Simulation summary

compound	symmetry	case	theory	remark	result
V13RaO18	P1	gap: own, wavelength: 227, thickness: 500	r2SCAN+U with independent particles and r2SCAN+U's gap	-	spread of the absorption onset energy E_onset between polarisations 0.11 eV; α at λ = 227 nm 20.19 per μm; maximum theoretical power conversion efficiency (PCE) of a solar absorber layer 500 nm thick 22.2 %; IPA optical dielectric constant 9.12
BiAtCl4	C2/c	-	r2SCAN+rVV10	-	bismuth 6s occupation number per atom 2.0; mean energy of the filled bismuth 6s states measured from the valence band edge -9.84 eV; bismuth 6p occupation number per atom 1.8; astatine 6p occupation number per atom 4.7; mean energy of the filled astatine 6p states measured from the valence band edge -1.06 eV; chlorine 3p occupation number per atom 5.4
Bi3CuTi2	P-4m2	-	DFT (r2SCAN)	-	bulk modulus K 85 GPa
Zn2PtZr	F-43m	-	DFT (r2SCAN)	-	orbital-resolved DOS at EF for Zr 4d (eV⁻¹ per Zr atom) 1.02; orbital-resolved DOS at EF for Pt 5d (eV⁻¹ per Pt atom) 0.19; orbital-resolved DOS at EF for Zn 3d (eV⁻¹ per Zn atom) 0.013
ZrTb3S6	Pnnm	-	r2SCAN+rVV10	4f moments left out	net spin moment 0.00 Bohr magnetons per atom
Co2MnTe3	P21/m	-	r2SCAN+rVV10	-	Mn-site μ_spin magnitude (incl. SOC) 3.89 Bohr magnetons
Cu2MgY2	Immm	-	DFT (r2SCAN)	-	EFG Vzz (Y) -2.66 ×10²¹ V/m²; EFG asymmetry parameter η at the Y site 0.64; EFG Vzz (Mg) 1.75 ×10²¹ V/m²; EFG asymmetry parameter η at the Mg site 0.25; magnitude of e²qQ/h at the Mg site 8.41 MHz; position of the highest-frequency peak in the magnesium NQR spectrum 2.49 MHz
GaHg3Sr	I4mm	-	hybrid DFT (HSE06)	-	formation energy -0.36 eV per atom
IrRhMg2O6	R3	-	DFT (r2SCAN)	-	net spin moment 0.20 Bohr magnetons per atom
NiCo3AgNb	R3m	(0001)-plane biaxial strain: +1.5%	DFT (r2SCAN)	-	calculated electronic band gap 0.00 eV
ZnCuIrLa	R3m	-	PBEsol+U	-	electronic DOS in a window of about ±0.2 eV centered on the Fermi energy 0.518 states/eV per atom; average band velocity magnitude at EF 4.186 10⁵ m/s
ordered Mg0.25Cd0.75Se0.25Te0.75	Amm2	-	DFT-PBEsol	-	volume 32.2 Å^3/atom
CoMn	Pm-3m	(110)-plane biaxial strain: +3.6%	MEAM (force field)	-	strain energy 22.00 meV atom⁻¹; avg. in-plane stress (+ = tension) 7.994 GPa
NiCu4Zn	C2	-	DFT (r2SCAN)	-	shear modulus G 59 GPa; tensile modulus 158 GPa
Zn4Ir2Sr3	C2/m	-	DFT (r2SCAN)	-	formation energy -0.29 eV per atom
Mg4Te3Se	Pm-3m	-	DFT-PBEsol	-	onset of the high-absorption region (α ≥ 10/μm) 2.693 eV; 589 nm reflectivity 30.90 %; refractive index n (λ = 589 nm) 3.503; k at 589 nm 0.025; refractive index n (λ = 193 nm) 1.429; k at 193 nm 2.787